With BEEF-vdW, we obtain for Pb2Mg2SSe3 (P4mm) a volume of the unit cell of 206.2 Å³, a number of formula units Z of 1 and a volume per atom of 25.78 Å³.

With SevenNet-0 (machine-learned potential), we obtain for HfZr3Se8 (P-42m) a volume of the unit cell of 285.7 Å³ and a number of atoms in the cell of 12.

Calculations on K2PdHg2Cl8 (C2/m) with WC (remark: doubtful: it relaxed to a cell whose proportions differ from the given one's by over 8%) yield a volume of the unit cell (Z = 2) of 628.5 Å³ and a volume per atom of 24.17 Å³.

Calculations on MoRuIrO6 (P-3m1) with DFT (PBEsol) yield a volume of the unit cell (18 atoms) of 171.8 Å³ and a volume per atom of 9.543 Å³.

With r2SCAN meta-GGA, we obtain for Ru2ZnAl3 (Cmmm) a volume of the unit cell (12 atoms) of 162.4 Å³.

With B3LYP, we obtain for Ca27PdC26Se9 (P3m1) a volume of the unit cell (63 atoms) of 1255 Å³.

Calculations on Re2FeNi12Ir8B6 (Fm-3m) with r2SCAN meta-GGA yield a volume of the unit cell (Z = 4) of 1297 Å³.

With DFT-LDA, we obtain for In5AlP6 (P3m1) a volume of the unit cell of 285.4 Å³, a number of formula units Z of 1 and a volume per atom of 23.78 Å³.

Calculations on zinc(II) sulfide (P63/mmc) with DFT (PBEsol) yield a volume of the unit cell of 64.00 Å³, a number of formula units Z of 2 and a volume per atom of 16.00 Å³.

With DFT (PBEsol), we obtain for GaInAs2 (P3m1) a volume of the unit cell of 101.7 Å³ and a number of formula units Z of 1.

With DFT (PBEsol), we obtain for SnGe2Si3N8 (Cc) a volume of the unit cell of 675.6 Å³ and a number of formula units Z of 4.

With BEEF-vdW, we obtain for Nb2MoAu (Fm-3m) a volume of the unit cell (16 atoms) of 282.1 Å³.

Calculations on PbHfO2S (Pmm2) with DFT (PBE) yield a volume of the unit cell of 88.16 Å³, a number of atoms in the cell of 5 and a volume per atom of 17.63 Å³.

With r2SCAN meta-GGA, we obtain for CaMgF4 (C2/c) a volume of the unit cell of 293.6 Å³, a number of formula units Z of 4 and a volume per atom of 12.23 Å³.

With OFR2, we obtain for AgAlSe2 (P3m1) a volume of the unit cell (Z = 1) of 83.89 Å³.

With MACE-MPA-0 (machine-learned potential), we obtain for Sc3YAl2N6 (C2/m) a volume of the unit cell (Z = 2) of 269.3 Å³ and a volume per atom of 11.22 Å³.

With SevenNet-0 (machine-learned potential), we obtain for PbTe2 (I4/mcm) a volume of the unit cell (Z = 4) of 409.9 Å³.

With r2SCAN meta-GGA, we obtain for HfMnNi4 (F-43m) a volume of the unit cell (24 atoms) of 302.4 Å³.

With PET-MAD-S 1.6 (machine-learned potential), we obtain for Mg3Al4 (C2/m) a volume of the unit cell of 257.3 Å³ and a number of formula units Z of 2.

Calculations on CaInAlCl6 (P312) with r2SCAN meta-GGA yield a volume of the unit cell (Z = 1) of 263.6 Å³ and a volume per atom of 29.29 Å³.

With r2SCAN meta-GGA, we obtain for SrPd2Ge (Pnma) a volume of the unit cell of 319.8 Å³, a number of formula units Z of 4 and a volume per atom of 19.99 Å³.

Calculations on Cd4IBr7 (Pm) with r2SCAN+D3(BJ) yield a volume of the unit cell of 359.9 Å³ and a number of formula units Z of 1.

With r2SCAN meta-GGA, we obtain for Th3Co2Si3 (Cmcm) a volume of the unit cell of 652.5 Å³ and a number of atoms in the cell of 32.

Calculations on ScIn2 (Cmmm) with r2SCAN meta-GGA yield a volume of the unit cell (Z = 4) of 270.8 Å³.

Calculations on HgTi4WF4 (Cm) with r2SCAN+rVV10 yield a volume of the unit cell (Z = 2) of 289.8 Å³.

With r2SCAN meta-GGA, we obtain for RuCu2Zn5 (I4/mmm) a volume of the unit cell of 209.6 Å³ and a number of atoms in the cell of 16.

Calculations on La2IrSi2 (Pbam) with DFT (PBE) yield a volume of the unit cell (Z = 2) of 212.6 Å³ and a volume per atom of 21.26 Å³.

Calculations on UNi2Sn (Fm-3m) with N12 yield a volume of the unit cell of 263.4 Å³ and a number of formula units Z of 4.

Calculations on δ′-NbN (P63/mmc) with DFT (PBEsol) yield a volume of the unit cell of 42.46 Å³ and a number of atoms in the cell of 4.

With AM05, we obtain for Ni3In2Sn (P6/mmm) a volume of the unit cell of 100.1 Å³ and a number of formula units Z of 1.

Calculations on Hf7ZrO16 (P-1) with r2SCAN meta-GGA yield a volume of the unit cell of 555.4 Å³, a number of atoms in the cell of 48 and a volume per atom of 11.57 Å³.

Calculations on Zr2VSi2Ge (Cmmm) with N12 yield a volume of the unit cell of 192.9 Å³, a number of formula units Z of 2 and a volume per atom of 16.07 Å³.